Calculated properties

fluorite-type SrCl2 (Fm-3m); DFT-r2SCAN; unit cell volume: 342.2 Å³; number of atoms in the cell: 12; volume per atom: 28.52 Å³